First-principles data

| Compound | Symmetry | Case | Method | Result |
|---|---|---|---|---|
| TiVP | Pmmn | - | PBEsol | min. optical phonon freq. at Γ (imag. as negative) 166.3 1/cm; electron-phonon interaction constant lambda 0.502; electronic mean free path ℓ at 300 K 3.538 nm |
| CaTi2Pt3 | P4/mmm | - | PBEsol | min. optical phonon freq. at Γ (imag. as negative) 50.16 1/cm |
| FeCr2S4 | C2/m | -2.4% biaxial strain in the (001) plane | r2SCAN | min. optical phonon freq. at Γ (imag. as negative) 144.7 1/cm |
| VNb2TaC4 | Pmm2 | - | PET-OMat-S (machine-learned potential) | min. optical phonon freq. at Γ (imag. as negative) 91.78 1/cm |
| orthorhombic WSnO4 | - | biaxially strained by +0.75% in the (100) plane | PET-OMAD-S (machine-learned potential) | min. optical phonon freq. at Γ (imag. as negative) -29.36 1/cm |
| CuHg2AlSe4 | I-4 | - | PET-MAD-S 1.6 (machine-learned potential) | min. optical phonon freq. at Γ (imag. as negative) 26.04 1/cm; direction-averaged lattice contribution to the thermal conductivity at 300 K 0.682 W/m-K; 300 K lattice thermal conductivity (LTC) transverse to the c axis 0.698 W/m-K; lattice thermal conductivity κL along c at 300 K 0.651 W/m-K; isotopically pure lattice thermal conductivity κ_pure at 300 K, averaged over x, y and z 0.683 W/m-K |
| AuAgCl6 | P312 | strained +1.12% in shear between [0001] and [1-100] | PBEsol | min. optical phonon freq. at Γ (imag. as negative) 38.69 1/cm |
| Ge2Si3C3 | P3m1 | +4.5% shear strain between [11-20] and [1-100] | GFN1-xTB (tight binding) | min. optical phonon freq. at Γ (imag. as negative) 56.96 1/cm |